DFT results

formula; space group; theory; result
C15H16INO; P-1; r2SCAN+rVV10; "quadrupole coupling size (N) 1.57 MHz; highest NQR line (N) 1.26 MHz; field gradient Vzz (I) 2.48 ×10²¹ V/m²; field gradient's asymmetry (I) 0.32; quadrupole coupling size (I) 41.3 MHz; highest NQR line (I) 12.1 MHz"
Bi2MnF11; C2/c, monoclinic; r2SCAN+U; "quadrupole coupling size (Mn) 26.3 MHz; highest NQR line (Mn) 7.86 MHz"
Ta2Co3Ni2; C2/m; r2SCAN; "quadrupole coupling size (Ni) 9.44 MHz; highest NQR line (Ni) 4.77 MHz"
MgZr6Bi; Amm2, orthorhombic; r2SCAN; "quadrupole coupling size (Bi) 103 MHz; highest NQR line (Bi) 17.0 MHz"
KLa2PtO5; P4/mbm, tetragonal; r2SCAN; "quadrupole coupling size (La) 58.7 MHz; highest NQR line (La) 12.5 MHz"
VCrAlC; P-3m1, trigonal; r2SCAN; "quadrupole coupling size (Cr) 2.20 MHz; highest NQR line (Cr) 1.14 MHz; field gradient Vzz (Al) -3.35 ×10²¹ V/m²; field gradient's asymmetry (Al) 0.02; quadrupole coupling size (Al) 11.9 MHz; highest NQR line (Al) 3.57 MHz"
Hf2ZrIr2CuAl3; Amm2, orthorhombic; r2SCAN; "quadrupole coupling size (Zr) 34.1 MHz; highest NQR line (Zr) 10.2 MHz; field gradient Vzz (Cu) 3.78 ×10²¹ V/m²; field gradient's asymmetry (Cu) 0.06; quadrupole coupling size (Cu) 20.1 MHz; highest NQR line (Cu) 10.0 MHz"
Ba2Au6ZnSn; C2/m, monoclinic; r2SCAN; "quadrupole coupling size (Zn) 16.3 MHz; highest NQR line (Zn) 4.46 MHz; field gradient Vzz (Sn) -7.10 ×10²¹ V/m²; field gradient's asymmetry (Sn) 0.87"
BaPdGa2Ge; I4mm, tetragonal; r2SCAN; "quadrupole coupling size (Pd) 52.4 MHz; highest NQR line (Pd) 15.7 MHz; field gradient Vzz (Ga) 6.22 ×10²¹ V/m²; field gradient's asymmetry (Ga) 0.33; quadrupole coupling size (Ga) 25.7 MHz; highest NQR line (Ga) 13.1 MHz"
ErV2Ga4; I4/mmm, tetragonal; r2SCAN; "quadrupole coupling size (Ga) 25.2 MHz; highest NQR line (Ga) 12.6 MHz"
K3NaZr2Te6; C2/m, monoclinic; r2SCAN+rVV10; "quadrupole coupling size (Zr) 3.66 MHz; highest NQR line (Zr) 1.07 MHz"
Ba2Ga3Al4Ge; P-4m2, tetragonal; r2SCAN; "quadrupole coupling size (Ge) 49.9 MHz; highest NQR line (Ge) 8.32 MHz"
TlGaHfBr6; P-31c, trigonal; r2SCAN+rVV10; "quadrupole coupling size (Br) 98.8 MHz; highest NQR line (Br) 55.1 MHz"
Gd2RuAl3; P63/mmc, hexagonal; r2SCAN; "quadrupole coupling size (Ru) 8.36 MHz; highest NQR line (Ru) 2.51 MHz; field gradient Vzz (Al) -2.17 ×10²¹ V/m²; field gradient's asymmetry (Al) 0.08; quadrupole coupling size (Al) 7.68 MHz; highest NQR line (Al) 2.30 MHz"
CsSbBrF3; P-1, triclinic; r2SCAN; "quadrupole coupling size (Sb) 414 MHz; highest NQR line (Sb) 123 MHz; field gradient Vzz (Br) -10.8 ×10²¹ V/m²; field gradient's asymmetry (Br) 0.20; quadrupole coupling size (Br) 80.8 MHz; highest NQR line (Br) 40.6 MHz"
Tl2AgCuI4; I-42m, tetragonal; r2SCAN+rVV10; "quadrupole coupling size (Cu) 4.62 MHz; highest NQR line (Cu) 2.31 MHz; field gradient Vzz (I) 9.87 ×10²¹ V/m²; field gradient's asymmetry (I) 0.22; quadrupole coupling size (I) 164 MHz; highest NQR line (I) 48.8 MHz"
hexagonal Gd(OH)3; -; r2SCAN; "quadrupole coupling size (O) 7.89 MHz; highest NQR line (O) 2.37 MHz; field gradient Vzz (H) 4.53 ×10²¹ V/m²; field gradient's asymmetry (H) 0.01; quadrupole coupling size (H) 0.313 MHz; highest NQR line (H) 0.236 MHz"
Sr2TiPt4Ga3; P-4m2, tetragonal; r2SCAN; "quadrupole coupling size (Ti) 9.05 MHz; highest NQR line (Ti) 1.94 MHz"
SrScPt2Zn2; P-3m1, trigonal; r2SCAN; "quadrupole coupling size (Sc) 6.66 MHz; highest NQR line (Sc) 1.43 MHz; field gradient Vzz (Zn) 6.34 ×10²¹ V/m²; field gradient's asymmetry (Zn) 0.00; quadrupole coupling size (Zn) 18.7 MHz; highest NQR line (Zn) 5.61 MHz"
BiVO(PO4); P-1; r2SCAN+U; "quadrupole coupling size (V) 2.46 MHz; highest NQR line (V) 0.517 MHz; field gradient Vzz (P) -1.54 ×10²¹ V/m²; field gradient's asymmetry (P) 0.47"
C13H14N4OS; P21; r2SCAN+rVV10; "quadrupole coupling size (S) 26.5 MHz; highest NQR line (S) 13.7 MHz"
C14H17ClN2OS2; P-1; r2SCAN+rVV10; "quadrupole coupling size (Cl) 68.3 MHz; highest NQR line (Cl) 34.2 MHz"
Cs2US2F2; C2/m; r2SCAN+rVV10; "quadrupole coupling size (S) 0.878 MHz; highest NQR line (S) 0.449 MHz; field gradient Vzz (F) 1.81 ×10²¹ V/m²; field gradient's asymmetry (F) 0.37"
ZrTi2AuC; P4/mmm, tetragonal; r2SCAN; "quadrupole coupling size (Ti) 76.2 MHz; highest NQR line (Ti) 16.3 MHz; field gradient's asymmetry (C) 0.00"